Crystal  Space group  Case  Theory  Result
BaLa₂SnO₆ (barium lanthanum tin oxide)  #146  uniaxially strained by +1.5% along [0001]  PBEsol  computed band gap 3.1 eV
Zr₂S (zirconium sulfide)  #194  -  PBEsol  lowest optical phonon at the zone centre (negative if imaginary) 77.81 cm⁻¹
Cs₂InGaF₆ (cesium indium gallium fluoride)  #146  (112̄0)-oriented surface  r²SCAN+rVV10  surface energy 0.3 J/m²
CaGa₂O₄ (calcium gallium oxide)  #227  T/K = 300  r2SCAN  frequency below which heat is carried (50%) 58 cm-1; frequency below which heat is carried (90%) 201 cm-1
BiGeS4  C2/m  -  r²SCAN+rVV10  magnetic moment 0.0 μB per atom
Cs₂Ac₂IrO₇ (cesium actinium iridium oxide)  #167  -  r2SCAN  volume 18 Å³ per atom
Zn₂Ga₂S₅ (zinc gallium sulfide)  #1  -  r2SCAN  volume 21 Å³ per atom
LiMnAs₂O₇  #1  -  r²SCAN+U shifted to the HSE06 gap  refractive index at long wavelengths 1.85; electronic permittivity 3.44; refractive index at 589 nm 1.90; birefringence at long wavelengths 0.105; birefringence at 589 nm 0.140; Abbe number 21